First-principles data

crystal & space group & functional & result \\
\hline
Cu2GeTe2Se & Imm2 & r2SCAN+rVV10 & E_above_hull 30 meV atom⁻¹; cohesive energy 3.48 eV atom⁻¹; N(EF) 0.20 per eV per atom; Sommerfeld parameter γ from the bare DOS at EF 2.76 mJ/(mol K²); mass density 6.00 g cm⁻³; E_form (SOC) -0.140 eV atom⁻¹ \\
ScMg5In6 & Immm & r2SCAN & E_above_hull 21 meV atom⁻¹; cohesive energy 2.46 eV atom⁻¹; N(EF) 0.40 per eV per atom; Sommerfeld parameter γ from the bare DOS at EF 11.4 mJ/(mol K²); mass density 5.28 g cm⁻³ \\
Pd4Au3Sn2 & C2/m & r2SCAN & E_above_hull 35 meV atom⁻¹; cohesive energy 4.00 eV atom⁻¹; N(EF) 0.29 per eV per atom; Sommerfeld parameter γ from the bare DOS at EF 6.21 mJ/(mol K²); mass density 13.64 g cm⁻³; E_form (SOC) -0.315 eV atom⁻¹ \\
KCuOsBr6 & P312 & r2SCAN+rVV10 & E_above_hull 88 meV atom⁻¹; cohesive energy 3.11 eV atom⁻¹; N(EF) 0.30 per eV per atom; Sommerfeld parameter γ from the bare DOS at EF 6.48 mJ/(mol K²); mass density 4.78 g cm⁻³; E_form (SOC) -0.611 eV atom⁻¹ \\
Mg2InSi & P21/m & r2SCAN & E_above_hull 133 meV atom⁻¹; cohesive energy 2.64 eV atom⁻¹; N(EF) 0.26 per eV per atom; Sommerfeld parameter γ from the bare DOS at EF 2.48 mJ/(mol K²); mass density 3.78 g cm⁻³ \\
PtAg6Au5 & C2/m & r2SCAN & E_above_hull 24 meV atom⁻¹; cohesive energy 3.39 eV atom⁻¹; N(EF) 0.26 per eV per atom; Sommerfeld parameter γ from the bare DOS at EF 7.4 mJ/(mol K²); mass density 14.75 g cm⁻³; E_form (SOC) -0.052 eV atom⁻¹ \\
Ca2Co & C2/m & r2SCAN+rVV10 & E_above_hull 129 meV atom⁻¹; cohesive energy 3.01 eV atom⁻¹; N(EF) 0.76 per eV per atom; Sommerfeld parameter γ from the bare DOS at EF 5.34 mJ/(mol K²); mass density 2.58 g cm⁻³ \\
ZrPt3Zn2 & P-3m1 & r2SCAN & E_above_hull 78 meV atom⁻¹; cohesive energy 5.06 eV atom⁻¹; N(EF) 0.33 per eV per atom; Sommerfeld parameter γ from the bare DOS at EF 4.74 mJ/(mol K²); mass density 14.07 g cm⁻³; E_form (SOC) -0.754 eV atom⁻¹ \\